According to r²SCAN with HSE06 band edges, S(i) in Ca1 In2 S4 (Cccm, no. 66) (in the growth environment that most promotes this defect) (remark: further charges may be stable) has a ΔHf (EF = E_VBM + Eg/2) of 1.25 eV.
According to r²SCAN with HSE06 band edges, Mg(i) in Mg1 O1 (Fm-3m, no. 225) (in the growth environment that most promotes this defect) (remark: further charges may be stable) has a ΔHf (EF = E_VBM + Eg/2) of 5.67 eV.
According to r²SCAN with HSE06 band edges, O(i) in Na2 O9 P2 U1 (Pna2_1, no. 33) (in the growth environment that most promotes this defect) has a ΔHf (EF = E_VBM + Eg/2) of 2.60 eV.
According to r²SCAN with HSE06 band edges, Mg(Sc) in Bi1 O6 Sc1 Sr2 (P2_1/c, no. 14) (in the growth environment that most promotes this defect) (remark: further charges may be stable) has a ΔHf (EF = E_VBM + Eg/2) of 0.45 eV.
At the r²SCAN with HSE06 band edges level, Mg(i) in brannerite-type MgV2O6 (C2/m, no. 12) (in the growth environment that most promotes this defect) (remark: further charges may be stable) shows a ΔHf (EF = E_VBM + Eg/2) of 0.95 eV.
According to r²SCAN with HSE06 band edges, C(P) in Cu2 P7 (C2/m, no. 12) (Wyckoff 8j, (x, y, z) = (0.12, 0.34, 0.17), defect E_f minimized over growth conditions) has a ΔHf (EF = E_VBM + Eg/2) of 1.50 eV.
At the r²SCAN with HSE06 band edges level, As(P) in CuAu-ordered GaAs0.5P0.5 (in the growth environment that most promotes this defect) shows a ΔHf (EF = E_VBM + Eg/2) of 0.02 eV.
According to r²SCAN with HSE06 band edges, V(Mg) in Mg2 O8 Ti3 (P6_3mc, no. 186) (2b site (1/3, 2/3, 0), under the growth conditions most favorable for the defect) has a ΔHf (EF = E_VBM + Eg/2) of 1.98 eV.
According to r²SCAN with HSE06 band edges, Tb on Y's site in Rb2TbYO4 (P-3m1) (in the growth that favours it most) has a ΔHf (EF = E_VBM + Eg/2) of 0.02 eV.
According to r²SCAN with HSE06 band edges, Ga on Zn's site in Zn2GaPN4 (I-4) (site 2a at 0 0 0, in equilibrium with the phases into which the crystal would decompose) has a ΔHf (EF = E_VBM + Eg/2) of 0.01 eV.
According to r²SCAN with HSE06 band edges, O vacancy in BaAlNbO5 (C2/c) (site 8f at 0.2 0.43 0.9, in the growth that favours it most) (remark: further charges may be stable) has a ΔHf (EF = E_VBM + Eg/2) of -1.93 eV.
According to r²SCAN with HSE06 band edges, S(F) in Ba1 F4 Mg1 (Cmc2_1, no. 36) (Wyckoff 4a (0, 0.08, 0.55), at the chemical potential limit that most favors the defect) (remark: further charges may be stable) has a ΔHf (EF = E_VBM + Eg/2) of 2.39 eV.